CrNiIr (Imm2) was studied in r²SCAN, where its energy above the hull (EAH) equals 77 meV/atom, its atomisation energy per atom equals 5.18 eV per atom, its D(EF) equals 0.73 per eV per atom, its Sommerfeld constant without mass enhancement equals 5.19 mJ/(mol K²), its crystallographic density Dx equals 13.44 g/cm3 and its SOC-corrected formation energy equals -0.095 eV per atom.
Within r²SCAN, Ga2Sr2Ba3 (No. 12) is found to have an energy above the hull (EAH) of 53 meV/atom, an atomisation energy per atom of 2.44 eV per atom, a D(EF) of 0.74 per eV per atom, a Sommerfeld constant without mass enhancement of 12.18 mJ/(mol K²) and a crystallographic density Dx of 3.85 g/cm3.
Within r²SCAN, InPd6Ge (No. 123) is found to have an energy above the hull (EAH) of 62 meV/atom, an atomisation energy per atom of 4.27 eV per atom, a D(EF) of 0.67 per eV per atom, a Sommerfeld constant without mass enhancement of 12.64 mJ/(mol K²) and a crystallographic density Dx of 11.14 g/cm3.
Mg2Ag7Sn2 (C2/m) was studied in r²SCAN, where its energy above the hull (EAH) equals 74 meV/atom, its atomisation energy per atom equals 2.75 eV per atom, its D(EF) equals 0.26 per eV per atom, its Sommerfeld constant without mass enhancement equals 6.8 mJ/(mol K²), its crystallographic density Dx equals 8.04 g/cm3 and its SOC-corrected formation energy equals -0.021 eV per atom.
Within r²SCAN, Al3Ga8Zn2 (No. 65) is found to have an energy above the hull (EAH) of 86 meV/atom, an atomisation energy per atom of 2.72 eV per atom, a D(EF) of 0.30 per eV per atom, a Sommerfeld constant without mass enhancement of 9.4 mJ/(mol K²) and a crystallographic density Dx of 5.45 g/cm3.
Within r²SCAN, Au11CuLa (No. 12) is found to have an energy above the hull (EAH) of 12 meV/atom, an atomisation energy per atom of 3.76 eV per atom, a D(EF) of 0.29 per eV per atom, a Sommerfeld constant without mass enhancement of 8.7 mJ/(mol K²), a crystallographic density Dx of 16.11 g/cm3 and a SOC-corrected formation energy of -0.262 eV per atom.
Within r²SCAN+rVV10, Bi2SnLa4Te (No. 119) is found to have an energy above the hull (EAH) of 12 meV/atom, an atomisation energy per atom of 4.86 eV per atom, a D(EF) of 0.16 per eV per atom, a Sommerfeld constant without mass enhancement of 2.96 mJ/(mol K²), a crystallographic density Dx of 7.13 g/cm3 and a SOC-corrected formation energy of -1.361 eV per atom.
Mn2Si (No. 194) was studied in r²SCAN, where its energy above the hull (EAH) equals 90 meV/atom, its atomisation energy per atom equals 3.97 eV per atom, its D(EF) equals 0.34 per eV per atom, its Sommerfeld constant without mass enhancement equals 2.43 mJ/(mol K²) and its crystallographic density Dx equals 6.05 g/cm3. When Mn2Si (phase not stated) is measured, the density is 6.2 g/cm³ (288 K).
HgK (No. 2) was studied in r²SCAN, where its energy above the hull (EAH) equals 0.0 meV/atom, its atomisation energy per atom equals 0.92 eV per atom, its D(EF) equals 0.36 per eV per atom, its Sommerfeld constant without mass enhancement equals 1.72 mJ/(mol K²), its crystallographic density Dx equals 5.32 g/cm3 and its SOC-corrected formation energy equals -0.286 eV per atom. Experimentally, it has a density of 5.47 g/cm³ (HgK type, triclinic) and a formation enthalpy of -13.4 kcal/mol (triclinic, 298 K).
PtNi3Fe2 (No. 12) was studied in r²SCAN, where its energy above the hull (EAH) equals 64 meV/atom, its atomisation energy per atom equals 4.97 eV per atom, its D(EF) equals 0.72 per eV per atom, its Sommerfeld constant without mass enhancement equals 10.14 mJ/(mol K²), its crystallographic density Dx equals 11.18 g/cm3 and its SOC-corrected formation energy equals -0.139 eV per atom.
Al2RuFe (No. 123) was studied in r²SCAN, where its energy above the hull (EAH) equals 109 meV/atom, its atomisation energy per atom equals 5.01 eV per atom, its D(EF) equals 0.46 per eV per atom, its Sommerfeld constant without mass enhancement equals 4.36 mJ/(mol K²) and its crystallographic density Dx equals 6.79 g/cm3.
Within r²SCAN, CaAuGa3 (I4mm) is found to have an energy above the hull (EAH) of 0.0 meV/atom, an atomisation energy per atom of 3.36 eV per atom, a D(EF) of 0.33 per eV per atom, a Sommerfeld constant without mass enhancement of 3.90 mJ/(mol K²), a crystallographic density Dx of 7.49 g/cm3 and a SOC-corrected formation energy of -0.569 eV per atom.
Within r²SCAN, AuIr2RhLa6 (No. 146) is found to have an energy above the hull (EAH) of 60 meV/atom, an atomisation energy per atom of 5.37 eV per atom, a D(EF) of 0.65 per eV per atom, a Sommerfeld constant without mass enhancement of 15.4 mJ/(mol K²), a crystallographic density Dx of 8.00 g/cm3 and a SOC-corrected formation energy of -0.684 eV per atom.
Within r²SCAN, Ni4MoV (No. 12) is found to have an energy above the hull (EAH) of 21 meV/atom, an atomisation energy per atom of 4.96 eV per atom, a D(EF) of 0.70 per eV per atom, a Sommerfeld constant without mass enhancement of 9.84 mJ/(mol K²) and a crystallographic density Dx of 9.14 g/cm3.
Sc3CuS (Cmcm) was studied in r²SCAN, where its energy above the hull (EAH) equals 33 meV/atom, its atomisation energy per atom equals 4.73 eV per atom, its D(EF) equals 0.57 per eV per atom, its Sommerfeld constant without mass enhancement equals 6.70 mJ/(mol K²) and its crystallographic density Dx equals 3.94 g/cm3.
Within r²SCAN, Ru3TaSc2 (No. 123) is found to have an energy above the hull (EAH) of 20 meV/atom, an atomisation energy per atom of 6.48 eV per atom, a D(EF) of 0.26 per eV per atom, a Sommerfeld constant without mass enhancement of 3.66 mJ/(mol K²), a crystallographic density Dx of 9.86 g/cm3 and a SOC-corrected formation energy of -0.668 eV per atom.
Mo3W2V2 (No. 12) was studied in r²SCAN, where its energy above the hull (EAH) equals 26 meV/atom, its atomisation energy per atom equals 6.11 eV per atom, its D(EF) equals 0.48 per eV per atom, its Sommerfeld constant without mass enhancement equals 7.98 mJ/(mol K²), its crystallographic density Dx equals 11.99 g/cm3 and its SOC-corrected formation energy equals -0.081 eV per atom.
Within r²SCAN, Ga2Ru3Fe (No. 123) is found to have an energy above the hull (EAH) of 34 meV/atom, an atomisation energy per atom of 5.10 eV per atom, a D(EF) of 0.77 per eV per atom, a Sommerfeld constant without mass enhancement of 10.98 mJ/(mol K²) and a crystallographic density Dx of 10.39 g/cm3.
NbRu2Ge (No. 139) was studied in r²SCAN, where its energy above the hull (EAH) equals 40 meV/atom, its atomisation energy per atom equals 6.10 eV per atom, its D(EF) equals 0.41 per eV per atom, its Sommerfeld constant without mass enhancement equals 3.84 mJ/(mol K²) and its crystallographic density Dx equals 10.39 g/cm3.
Sn3AlSc5 (No. 193) was studied in r²SCAN, where its energy above the hull (EAH) equals 52 meV/atom, its atomisation energy per atom equals 4.38 eV per atom, its D(EF) equals 0.86 per eV per atom, its Sommerfeld constant without mass enhancement equals 18.18 mJ/(mol K²), its crystallographic density Dx equals 5.08 g/cm3 and its SOC-corrected formation energy equals -0.660 eV per atom.
Within r²SCAN, CuY5 (No. 12) is found to have an energy above the hull (EAH) of 67 meV/atom, an atomisation energy per atom of 4.10 eV per atom, a D(EF) of 0.88 per eV per atom, a Sommerfeld constant without mass enhancement of 12.42 mJ/(mol K²) and a crystallographic density Dx of 4.80 g/cm3.
HgIrP2O8 (No. 12) was studied in r²SCAN, where its energy above the hull (EAH) equals 28 meV/atom, its atomisation energy per atom equals 4.72 eV per atom, its D(EF) equals 0.20 per eV per atom, its Sommerfeld constant without mass enhancement equals 5.6 mJ/(mol K²), its crystallographic density Dx equals 6.19 g/cm3 and its SOC-corrected formation energy equals -1.647 eV per atom.
ZrCrGe (P-62m) was studied in r²SCAN, where its energy above the hull (EAH) equals 59 meV/atom, its atomisation energy per atom equals 4.90 eV per atom, its D(EF) equals 0.46 per eV per atom, its Sommerfeld constant without mass enhancement equals 3.27 mJ/(mol K²) and its crystallographic density Dx equals 7.05 g/cm3.
Within r²SCAN, Cu4Pd5W (No. 123) is found to have an energy above the hull (EAH) of 32 meV/atom, an atomisation energy per atom of 4.48 eV per atom, a D(EF) of 0.50 per eV per atom, a Sommerfeld constant without mass enhancement of 11.8 mJ/(mol K²), a crystallographic density Dx of 11.84 g/cm3 and a SOC-corrected formation energy of -0.076 eV per atom.